Within r²SCAN, tetragonal K2NaLiSe2 (P-4m2, tetragonal) is found to have a maximum zone-centre phonon frequency ω_max of the modelled cell of 297.8 cm-1.

Within rVV10, 2H-SnS2 is found to have a maximum zone-centre phonon frequency ω_max of the modelled cell of 313.4 cm-1.

Within PET-OMat-S (machine-learned potential), rhombohedral In2Ga2AsP3 (R3m, rhombohedral) is found to have a maximum zone-centre phonon frequency ω_max of the modelled cell of 436.1 cm-1 and an energy of mixing ΔE_mix (reference states: InGaP2 and InGaAs2, both in space group R-3m) of 3.226 meV/atom.

Within r²SCAN, monoclinic ordered Al1.5In0.5S3 (Cm, monoclinic) is found to have a maximum zone-centre phonon frequency ω_max of the modelled cell of 520.5 cm-1 and an energy of mixing ΔE_mix (reference states: In2S3 and Al2S3, both in space group I41md) of -0.607 meV/atom.

monoclinic NbVMoO8 (Cm, monoclinic) was studied in MACE-MPA-0 (machine-learned potential), where its maximum zone-centre phonon frequency ω_max of the modelled cell equals 950.1 cm-1.

Within MEAM (force field), monoclinic MnCoNi3 (Cm, monoclinic) is found to have a maximum zone-centre phonon frequency ω_max of the modelled cell of 302.3 cm-1.

Within PET-OMat-S (machine-learned potential), orthorhombic Cu3Ag3Sn2 (Pmm2, orthorhombic) (1 + 1 superlattice) is found to have a maximum zone-centre phonon frequency ω_max of the modelled cell of 172.3 cm-1.

orthorhombic Bi4TeSO12 (C222, orthorhombic) was studied in PBEsol, where its maximum zone-centre phonon frequency ω_max of the modelled cell equals 1018 cm-1.